DFT results

DFT (r2SCAN) predicts that magnesium metastannate in Cmcm has a conventional cell volume (Z = 4) of 216.3 Å³.
rev-vdW-DF2 gives ZrPt2Se6 in C2/m a volume of the conventional unit cell (Z = 2) of 420.0 Å³.
DFT (r2SCAN) gives PdIrBa2Ge in P4/nmm a unit cell volume (10 atoms) of 292.0 Å³.
r2SCAN+rVV10 gives YCl in Pm-3m a unit cell volume of 40.66 Å³ and a number of formula units Z of 1.
r2SCAN+U predicts that MnZn3O4 in P3m1 has a unit cell volume (8 atoms) of 97.36 Å³.
MACE-MPA-0 (machine-learned potential) predicts that tetragonal PTO in P4mm has a volume of the unit cell (5 atoms) of 72.17 Å³.
DFT (r2SCAN) gives Zn2RuLa6 in Amm2 a cell volume of 524.5 Å³ and a number of atoms in the cell of 18.
DFT (r2SCAN) gives InAgSr6N2 in P-6m2 a volume of the conventional unit cell of 306.5 Å³ and a number of atoms in the cell of 10.
DFT (PBEsol) predicts that Si6GeSn5 in P3m1 has a unit-cell volume (Z = 1) of 321.9 Å³.
r2SCAN+U gives BaCuO2 in P6/mmm a conventional cell volume of 216.7 Å³ and a number of formula units Z of 3.
DFT (r2SCAN) predicts that Rb2In3Re5O20 in I-4 has a conventional cell volume (Z = 4) of 2168 Å³.
PET-OMat-S+D3(BJ) (machine-learned potential) predicts that LiGaSe2 in Pmn21 has a cell volume (Z = 2) of 183.6 Å³ and a volume per atom of 22.95 Å³.
vdW-DF3-opt1 predicts that MoZrS4 in Cm has a unit cell volume (12 atoms) of 229.9 Å³ and a volume per atom of 19.15 Å³.
DFT (r2SCAN) gives InCa3Sb3 in Pnma a unit cell volume of 868.6 Å³, a number of atoms in the cell of 28 and a volume per atom of 31.02 Å³.
r2SCAN+U gives Co4Fe8V3O18(PO4)3 in C2 a cell volume of 1114 Å³, a number of atoms in the cell of 96 and a volume per atom of 11.60 Å³.
DFT (PBEsol) predicts that GaIn3As4 in R-3m has a unit cell volume (hexagonal axes) of 518.4 Å³, a number of formula units Z of 3 and a volume per atom of 21.60 Å³.
r2SCAN+rVV10 predicts that InRbAsTe in Cmcm has a unit cell volume (Z = 8) of 1201 Å³.
hybrid DFT (HSE06) gives TaSr2N3 in C2/c a cell volume of 853.9 Å³, a number of formula units Z of 8 and a volume per atom of 17.79 Å³.
DFT (r2SCAN) predicts that Ga2ZnY3 in P-3m1 has a unit cell volume (12 atoms) of 271.4 Å³.
r2SCAN+rVV10 gives Rb2TeSe2 in Cmc21 a volume of the conventional unit cell of 689.8 Å³ and a number of formula units Z of 4.
optPBE-vdW predicts that Ni2V2Si3Ge in P4mm has a unit cell volume of 101.8 Å³, a number of formula units Z of 1 and a volume per atom of 12.72 Å³.
SevenNet-0+D3(BJ) (machine-learned potential) predicts that barium gallate in P6322 has a volume of the conventional unit cell of 226.9 Å³ and a number of formula units Z of 2.
DFT (r2SCAN) gives PdFe7 in Pmmm a volume of the conventional unit cell (Z = 1) of 98.46 Å³.
DFT (PBEsol) predicts that W2Ta3 in I4/mmm has a unit-cell volume of 167.3 Å³, a number of formula units Z of 2 and a volume per atom of 16.73 Å³.
DFT (r2SCAN) gives Ca2Pd9As3 in C2/c a unit cell volume (Z = 4) of 940.8 Å³.
PBE+D3(BJ) predicts that Mo3S4SeTe in Cm has a volume of the unit cell of 340.5 Å³ and a number of atoms in the cell of 18.
DFT (r2SCAN) predicts that PbCd2S3 in P63mc has a unit cell volume (Z = 2) of 340.3 Å³.
MACE-MPA-0 (machine-learned potential) gives HfWSi2 in Pmc21 (remark: doubtful: it relaxed to a cell whose proportions differ from the given one's by over 8%) a unit cell volume (8 atoms) of 122.8 Å³.
DFT (r2SCAN) gives MoPaAcO6 in Pc a unit cell volume (18 atoms) of 238.9 Å³ and a volume per atom of 13.27 Å³.
PET-MAD-S 1.6 (machine-learned potential) gives Ag5F4Br in I4/m a volume of the conventional unit cell of 328.0 Å³ and a number of atoms in the cell of 20.
hybrid DFT (HSE06) gives cubic perovskite SrFeO3 in Pm-3m a volume of the unit cell (Z = 1) of 56.39 Å³.
BLYP predicts that bcc cobalt has a volume of the conventional unit cell of 23.11 Å³, a number of atoms in the cell of 2 and a volume per atom of 11.55 Å³.